Simulation summary

Fe7 Mn3 Ni2 Pd2 (P4mm); GAM (remark: doubtful: the result may owe much to the strain of another method's geometry; another spin order may be lower); net moment 31.34 μB/formula unit
Cr1 O4 Ti1 (I4̄); r²SCAN+U; total magnetic moment per formula unit 2.00 μB
B1 Co1 Mn1 (P6̄2m); DFT (r2SCAN); total spin moment 4.05 μB/formula unit
Ge11 Sb1 (P4̄m2); r²SCAN+rVV10; net moment per formula unit 0.00 μB
C4 Mn1 Na1 Sb1 (Cmcm); r²SCAN+rVV10; total magnetic moment per formula unit 0.00 μB
Cd1 Rb2 S10 Si4 (I4̄); r²SCAN+rVV10; net magnetic moment 0.00 μB/formula unit
Mo1 Os8 Re1 (Amm2); DFT (r2SCAN); magnetic moment 0.00 μB/formula unit
ScNbMn4 (R3m); DFT (r2SCAN); net magnetic moment 4.30 μB per formula unit
inverse spinel Fe₂TiO₄ (Imma); DFT (r2SCAN); total spin moment 0.61 μB per formula unit
Na1 Sc1 Se2 (R3̄m); r²SCAN+rVV10; net moment per formula unit 0.00 μB
Co1 Cu1 La2 Sb4 (P4̄m2); DFT-PBE (remark: another spin order may be lower); total spin moment per formula unit 0.96 μB
wurtzite BeSe (P6₃mc); DFT (r2SCAN); magnetic moment 0.00 μB per formula unit